r²SCAN predicts that SrCaCu4Ge2 (space group P-6m2) has an imaginary part of the dielectric constant due to interband transitions at 0.5 eV of 30, an imaginary part of the dielectric constant due to interband transitions at 0.75 eV of 19, an imaginary part of the dielectric constant due to interband transitions at 1 eV of 13, an imaginary part of the dielectric constant due to interband transitions at 1.25 eV of 14, an imaginary part of the dielectric constant due to interband transitions at 1.5 eV of 13 and an imaginary part of the dielectric constant due to interband transitions at 2 eV of 12.